Q: What does GGA-PBE give for CdHgTe2 (P-4m2)?
A: The total spin moment is 0.00 μB per formula unit.

Q: What does r2SCAN meta-GGA give for AlSr3N3 (P63/m)?
A: The total spin moment is 0.00 μB per formula unit.

Q: What does r2SCAN+rVV10 give for KSi4(SeH)3Se7 (R3)?
A: The total spin moment is 0.00 μB per formula unit.

Q: What does r2SCAN meta-GGA give for Ru2ScSi2 (I4/mmm)?
A: The total spin moment is 0.00 μB per formula unit.

Task: estimate the r2SCAN meta-GGA result for Ti2CN (P4/mmm).
Answer: total spin moment 0.00 μB per formula unit

Q: What does r2SCAN+rVV10 give for PuCs3Br7 (Cm)?
A: The total spin moment is 0.00 μB per formula unit.

Task: estimate the WC result for CrKTe2 (R-3m).
Answer: total spin moment 3.0 μB per formula unit

Task: estimate the r2SCAN meta-GGA result for Sc2Nd2BaLi2Te6 (R-3m) (remark: 4f moments left out).
Answer: total spin moment 0.00 μB per formula unit

Q: What does r2SCAN+U give for AgCrO4 (Cmcm)?
A: The total spin moment is 0.00 μB per formula unit.

Task: estimate the r2SCAN meta-GGA result for NiCo4PdCu2 (P4/mmm) (remark: another spin order may be lower).
Answer: total spin moment 8.57 μB per formula unit

Task: estimate the r2SCAN meta-GGA result for GdYSb2 (R-3m) (remark: another spin order may be lower).
Answer: total spin moment 7.00 μB per formula unit

Q: What does GGA-PBE give for CdEuSTe (R3m) (remark: another spin order may be lower)?
A: The total spin moment is 6.99 μB per formula unit.

Q: What does r2SCAN meta-GGA give for Zr3TiSn4O12 (Pm)?
A: The total spin moment is 0.00 μB per formula unit.

Q: What does r2SCAN meta-GGA give for FePd2Cu (I4/mmm)?
A: The total spin moment is 3.94 μB per formula unit.

Q: What does r2SCAN+U give for FeSb2O6 (P-31m)?
A: The total spin moment is 0.00 μB per formula unit.

Q: What does r2SCAN+rVV10 give for DyLaO3 (Pnma) (remark: 4f moments left out)?
A: The total spin moment is 0.00 μB per formula unit.

Task: estimate the B3LYP result for Co2FeSi (Fm-3m).
Answer: total spin moment 6.0 μB per formula unit

Q: What does PW91 give for cubic CoLaO3 (remark: other calculations of this phase find no net moment)?
A: The total spin moment is 1.33 μB per formula unit.

Q: What does r2SCAN meta-GGA give for Rh3Mn3ScP4 (P-6m2) (remark: other calculations of this phase find no net moment)?
A: The total spin moment is 6.15 μB per formula unit.

Task: estimate the r2SCAN+U+rVV10 result for CsMo3Cl7 (P-31c).
Answer: total spin moment 0.00 μB per formula unit

Q: What does r2SCAN+D4 give for Ti2HfSe3S3 (R3)?
A: The total spin moment is 0.00 μB per formula unit.

Task: estimate the r2SCAN meta-GGA result for Co3Mg4Ca4H19 (R3m).
Answer: total spin moment 0.00 μB per formula unit

Task: estimate the r2SCAN meta-GGA result for Nb4As3 (Cmcm).
Answer: total spin moment 0.00 μB per formula unit

Q: What does r2SCAN meta-GGA give for Sc4SiTe3 (P2/c)?
A: The total spin moment is 0.00 μB per formula unit.